Compound  Symmetry  Case  Functional  Remark  Result
ordered Ga0.25Al0.75P  P-43m, no. 215  -  r2SCAN  -  formation energy -0.69 eV/atom
C18H38Cl4CrO4Zn2  P-1  -  r²SCAN+rVV10  -  shear modulus 7.0 GPa; Young's modulus E 17.8 GPa; Poisson's ratio (μ) 0.26; density 1.73 g/cc; incompressibility K 12.1 GPa; AU 0.84
Hf2ZrVS8  P2/m  Cl substituting for S (next to 2 Hf and 1 V), 1 in 16  HSE06+D3(BJ)  -  density of states N(E) averaged over approximately EF ± 0.4 eV 0.013 states/eV per atom; total spin magnetic moment of the cell 3 μ_B; highest spin magnetic moment among all atomic sites 1.802 μ_B
CoNi3Si4  P2_1/m, no. 11  dilute Sb solute  r2SCAN  it replaces Si  dissolution energy at saturation 1.22 eV; solute misfit volume 9.5 Å³ per solute atom
La4CoInTe  Cmcm, no. 63  -  r2SCAN  -  calculated band-gap energy (incl. SOC) 0.00 eV
CuZnSnO4  Imma, no. 74  T = 600 K  r2SCAN  -  phonon thermal conductivity (κph) 8.5 W m⁻¹ K⁻¹; phonon thermal conductivity of the isotopically pure crystal 8.6 W m⁻¹ K⁻¹; lattice thermal conductivity at a crystallite size of 100 nm 5.3 W m⁻¹ K⁻¹; lattice thermal diffusivity 2.5 mm²/s; ρc_v 3.35 MJ/(m³ K); heat-capacity-weighted anharmonic phonon linewidth as a percentage of frequency 3.0
Rb5H3Cl2  C2/m  neutral H vacancy (6-fold site), 30-atom cell, from the pure elements  PET-OMat-S (machine-learned potential)  -  defect formation enthalpy ΔHf 0.86 eV
Ti2O3F  Pmn2_1, no. 31  -  r²SCAN+U  -  μ0M 0.18 T; spin polarization at the Fermi level 100 %
Zr5TiCo6  C2/m  -  r2SCAN  -  Fermi-level density of states 0.49 per eV per atom
Ba3LaScS6  R-3c  -  r²SCAN+rVV10  -  formation energy -2.48 eV/atom
Ge15Te35S50 glass (at.%)  -  -  r²SCAN+rVV10  a learned potential made the glass; its conductivities tend to be high  Cahill-Pohl minimum thermal conductivity at 300 K 0.29 W m⁻¹ K⁻¹; high-temperature limit of the Cahill-Pohl minimum thermal conductivity 0.29 W m⁻¹ K⁻¹; longitudinal sound speed cL 2.40 km s⁻¹; shear wave velocity 1.33 km s⁻¹
BaSrScNbO6  Cm, no. 8  +1% equibiaxial strain in (001)  r²SCAN+D3(BJ)-ATM  -  lowest zone-center optical phonon frequency (negative if imaginary) -25.14 cm^-1; mean electronic dielectric constant ε∞ 4.633; orientationally averaged refractive index in the long-wavelength limit 2.152
ReHg7P16  Amm2, no. 38  -  r²SCAN+rVV10  the magnetic order is undecided  highest magnetic moment on any atom 0.87 μ_B; μ0M 0.00 T; abs(P(EF)) 0.00 %
V6FeIn  Pm-3, no. 200  -  r²SCAN with spin–orbit coupling  -  spin part of the magnetisation 0.11 T
SrMg2Ag2Sn2  R-3m, no. 166  -  r2SCAN  -  shear modulus 27.4 GPa; Young's modulus E 69.2 GPa; Poisson's ratio (μ) 0.26; density 5.75 g/cc; incompressibility K 47.4 GPa; AU 1.9
Zr2Rh3Ir3  Pmmm, no. 47  -  r2SCAN  -  electric field gradient asymmetry η at the zirconium nucleus 1; modulus of the zirconium nuclear quadrupole coupling e²Qq/h 5.44 MHz; highest-frequency Zr NQR line 1.44 MHz
WNiRh  Imm2, no. 44  -  r2SCAN  -  imaginary part of the interband dielectric function at 3 eV 27; imaginary part of the interband dielectric function at 5 eV 11
Ca3TeS2  P-3m1, no. 164  electrons  HSE06 with spin–orbit coupling  -  S (600 K, doping 1e+18 cm⁻³) -581 uV/K; S (600 K, doping 1e+19 cm⁻³) -384 uV/K; S (600 K, doping 1e+20 cm⁻³) -195 uV/K; S (600 K, doping 1e+21 cm⁻³) -60 uV/K
tetragonal SnO2 (100)/triclinic Te3SeO8 (001) heterojunction  -  -  r²SCAN+rVV10 with HSE06 band edges  -  VBO (SnO2 relative to Te3SeO8) -1.08 eV; CBO (SnO2 relative to Te3SeO8) -2.14 eV
K2Cu2CrTe4  C2/m  -  r²SCAN+rVV10  -  D(EF) with spin-orbit interaction 0.28 per eV per atom
YScO3  Ibca, no. 73  scandium self-interstitial  r²SCAN with HSE06 band edges  -  (0/-) acceptor level above the valence band 4.88 eV; (0/-) acceptor level below the conduction band 0.74 eV; (-/2-) double acceptor level above the valence band 5.07 eV; (-/2-) double acceptor level below the conduction band 0.55 eV; (2-/3-) triple acceptor level above the valence band 5.33 eV; (2-/3-) triple acceptor level below the conduction band 0.29 eV
CaY4Rh5  P4/mmm, no. 123  -  r2SCAN  -  unscreened Drude plasma frequency ħω_p 4.74 eV; minimum unscreened plasma energy over polarizations 4.54 eV; lowest plasmon frequency 11.23 eV; Q_LSP (−ε′/ε″) at 633 nm 0.60; solar energy absorption of an opaque layer 39 %; daylight transmittance of a 10 nm film 46 %
Mg2TaN3  C2/m, no. 12  magnesium-on-tantalum antisite defect, growth conditions most conducive to defect formation  r²SCAN with HSE06 band edges  further charges may be stable  formation energy (charge 0, Fermi level at VBM) 4.49 eV; formation energy (charge -1, Fermi level at VBM) 4.50 eV; formation energy (charge -2, Fermi level at VBM) 4.51 eV; formation energy (charge -3, Fermi level at VBM) 4.54 eV
Bi2Sn2S5  Pnma  (100) surface  r2SCAN  -  surface ionization energy 5.36 eV